r2SCAN gives tetragonal Ca₂GeN₂ (P4₂/mbc, No. 135) a magnetic moment of 0.00 μ_B/atom.
HSE06 predicts that cubic PtRu₄Ti (F4̄3m, No. 216) (lattice fixed to that of TiCo₄Pt) has a theoretical VBM–CBM gap of 0.00 eV.